Simulation summary

With optPBE-vdW, we obtain for SnHgZn₃S₃Te₂ in Cm a unit cell volume of 543.3 Å³ and a number of atoms in the cell of 20.